{"compound": "NiTa2P", "space_group": "Pnma", "method": "r2SCAN", "conventional cell volume [Å³]": 227.8, "number of atoms in the cell": 16}
{"compound": "Ga3ZnON3", "space_group": "P1", "method": "r2SCAN", "conventional cell volume [Å³]": 369.6, "number of formula units Z": 4}
{"compound": "Ag2O", "space_group": "Cmcm", "method": "r2SCAN", "conventional cell volume (Z = 4) [Å³]": 188.9, "volume per atom [Å³]": 15.74}
{"compound": "Ta3W2Sn", "space_group": "P4/nmm", "method": "r²SCAN+rVV10", "conventional cell volume [Å³]": 215.3, "number of formula units Z": 2, "volume per atom [Å³]": 17.94}
{"compound": "monoclinic GaTe", "method": "LDA", "conventional cell volume (Z = 12) [Å³]": 682.6, "volume per atom [Å³]": 28.44}
{"compound": "Ti2SnSe6", "space_group": "C2/m", "method": "r²SCAN+rVV10", "conventional cell volume (Z = 2) [Å³]": 438.3}
{"compound": "FeBi2AgS5", "space_group": "P2/m", "method": "r2SCAN", "conventional cell volume [Å³]": 443.9, "number of formula units Z": 2}
{"compound": "BiTl2P2S7", "space_group": "C2/c", "method": "RPBE", "remark": "it relaxed far from the starting structure", "conventional cell volume [Å³]": 3116, "number of formula units Z": 8, "volume per atom [Å³]": 32.46}
{"compound": "CrGaInScO6", "space_group": "R3", "method": "B3PW91", "conventional cell volume (hexagonal axes, Z = 3) [Å³]": 329.5}
{"compound": "W3Te2", "space_group": "I4/mmm", "method": "optB86b-vdW", "conventional cell volume (10 atoms) [Å³]": 203.4}
{"compound": "CrNiSbO6", "space_group": "C2/m", "method": "r2SCAN", "conventional cell volume [Å³]": 366.5, "number of atoms in the cell": 36}
{"compound": "Cu3Ag2Ta", "space_group": "P4mm", "method": "EAM (force field)", "remark": "doubtful: it relaxed to a cell whose proportions differ from the given one's by over 8%", "conventional cell volume (6 atoms) [Å³]": 88.66, "volume per atom [Å³]": 14.78}